First-principles data

[hybrid DFT (HSE06)] hafnium oxide (HfO2) (space group Pca2_1), complex of Mg substituting for Hf and Al substituting for Hf (Mg_Hf–Al_Hf) (remark: the host may rearrange around Al_Hf–Mg_Hf(-1)): metastable transition level above valence band (-1/-2) = 2.03 eV, metastable transition level below conduction band (-1/-2) = 4.05 eV